First-principles data

compound & space group & method & result \\
\hline
CaCu2Al & R-3m & OFR2 & volume of the conventional unit cell (hexagonal axes) 227.1 Å³; number of formula units Z 3 \\
InVO4 & F-43m, no. 216 & PBEsol & unit-cell volume (Z = 4) 632.6 Å³ \\
AgSO4 & I-4, no. 82 & r2SCAN+rVV10 & volume of the conventional unit cell (Z = 2) 154.3 Å³; volume per atom 12.86 Å³ \\
Ti2InO & P63/mmc, no. 194 & SG4 & cell volume V 112.7 Å³; number of atoms in the cell 8 \\
InTiPt6 & P4/mmm & PBEsol & volume of the conventional unit cell 122.8 Å³; number of atoms in the cell 8; volume per atom 15.35 Å³ \\
LaRhSi2 & R-3m, no. 166 & PBEsol & unit cell volume (hexagonal axes, Z = 3) 226.1 Å³ \\
TaVSi & P-62m, no. 189 & r2SCAN & unit cell volume 132.0 Å³; number of atoms in the cell 9; volume per atom 14.67 Å³ \\
CuAgGa2Br8 & C2, no. 5 & PBEsol & unit cell volume (24 atoms) 739.0 Å³; volume per atom 30.79 Å³ \\